DFT results

LaSe (100)/V6C5 (0001) was studied in r²SCAN+rVV10, where its work of separation equals 2.15 J/m², its shortest distance across equals 2.36 Å and its contact potential equals -3.19 eV.
Within r²SCAN+rVV10, Ta2N (10-10)/rhombohedral Ga2O3 (01-12) (remark: this method failed a lab check: work of separation) is found to have a work of separation of 3.06 J/m².